First-principles data

Formula  Symmetry  Functional  Result
Pt5ZnAs  P4/mmm  r2SCAN meta-GGA  states at the Fermi level per eV per atom of its element (Pt 5d) 0.50; states at the Fermi level per eV per atom of its element (Zn 3d) 0.009; states at the Fermi level per eV per atom of its element (As 4s) 0.018; states at the Fermi level per eV per atom of its element (As 4p) 0.22
trigonal AgZn7Ga4  P-3m1  r2SCAN meta-GGA  states at the Fermi level per eV per atom of its element (Ag 4d) 0.042; states at the Fermi level per eV per atom of its element (Zn 3d) 0.009; states at the Fermi level per eV per atom of its element (Ga 4s) 0.092; states at the Fermi level per eV per atom of its element (Ga 4p) 0.30